Simulation summary

fluorite-type FeSi2, -1% (111) biaxial strain; DFT (r2SCAN) (remark: without LO-TO splitting); maximum zone-center phonon frequency (no LO-TO splitting) 333 cm-1
SrMnF6 (R-3m); DFT-PBEsol (remark: without LO-TO splitting); maximum zone-center phonon frequency (no LO-TO splitting) 615 cm-1
Sc4NbTe4 (C2/m); DFT (r2SCAN) (remark: without LO-TO splitting); maximum zone-center phonon frequency (no LO-TO splitting) 242 cm-1
MgCd2Sn2S5 (R-3m); SevenNet-l3i5 (machine-learned potential) (remark: without LO-TO splitting); maximum zone-center phonon frequency (no LO-TO splitting) 263 cm-1
Nb2PtNi3 (Pmm2); PET-OMat-S (machine-learned potential) (remark: without LO-TO splitting); maximum zone-center phonon frequency (no LO-TO splitting) 227 cm-1
Pt5InGe (P4/mmm); MACE-MPA-0 (machine-learned potential) (remark: without LO-TO splitting); maximum zone-center phonon frequency (no LO-TO splitting) 232 cm-1
MgRuPd2 (P4/mmm); DFT (r2SCAN) (remark: without LO-TO splitting); maximum zone-center phonon frequency (no LO-TO splitting) 294 cm-1
Ga3Se3S (R-3m); SevenNet-0 (machine-learned potential) (remark: without LO-TO splitting); maximum zone-center phonon frequency (no LO-TO splitting) 245 cm-1
D022 NbPd3; hybrid DFT (HSE06) (remark: without LO-TO splitting); maximum zone-center phonon frequency (no LO-TO splitting) 213 cm-1
Nb2Ni2GeSi (Pmc2_1); PET-OMat-S (machine-learned potential) (remark: without LO-TO splitting); maximum zone-center phonon frequency (no LO-TO splitting) 399 cm-1
Al6P2As3Sb (Pmm2); DFT-PBEsol (remark: without LO-TO splitting); maximum zone-center phonon frequency (no LO-TO splitting) 427 cm-1
ScGaN2 (P2/m), -1.2% (100) biaxial strain; DFT-PBEsol (remark: without LO-TO splitting); maximum zone-center phonon frequency (no LO-TO splitting) 701 cm-1
Ru2RhAl (P4/mmm); DFT-PBEsol (remark: without LO-TO splitting); maximum zone-center phonon frequency (no LO-TO splitting) 308 cm-1
MoN2F5 (Immm); r2SCAN+U+rVV10 (remark: without LO-TO splitting); maximum zone-center phonon frequency (no LO-TO splitting) 2413 cm-1
CdZnGeO4 (Pmc21); DFT (r2SCAN) (remark: without LO-TO splitting); maximum zone-center phonon frequency (no LO-TO splitting) 733 cm-1
AgGa2AsTe2 (I-4m2); DFT (r2SCAN) (remark: without LO-TO splitting); maximum zone-center phonon frequency (no LO-TO splitting) 248 cm-1
La3BO3N2 (Pnma); DFT (r2SCAN) (remark: without LO-TO splitting); maximum zone-center phonon frequency (no LO-TO splitting) 1189 cm-1
NH5FeP3O10 (C2/c); r2SCAN+U (remark: has imaginary modes; without LO-TO splitting); maximum zone-center phonon frequency (no LO-TO splitting) 3514 cm-1
Pt2MoS4Se2 (P-6m2); GFN1-xTB (tight binding) (remark: doubtful: this method may have relaxed the cell to another structure than the given one; without LO-TO splitting); maximum zone-center phonon frequency (no LO-TO splitting) 570 cm-1
Pb2SnSeTe2 (Immm); DFT-PBEsol (remark: without LO-TO splitting); maximum zone-center phonon frequency (no LO-TO splitting) 122 cm-1
K2AsF5 (I4mm); PET-MAD-S 1.6 (machine-learned potential) (remark: without LO-TO splitting); maximum zone-center phonon frequency (no LO-TO splitting) 615 cm-1
Co2Al2SiGe (Imma); MACE-MPA-0 (machine-learned potential) (remark: without LO-TO splitting); maximum zone-center phonon frequency (no LO-TO splitting) 386 cm-1
TaSiC2 (P-4m2); vdW-DF2 (remark: without LO-TO splitting); maximum zone-center phonon frequency (no LO-TO splitting) 660 cm-1
K2SCl6 (C2/m); DFT (r2SCAN) (remark: without LO-TO splitting); maximum zone-center phonon frequency (no LO-TO splitting) 348 cm-1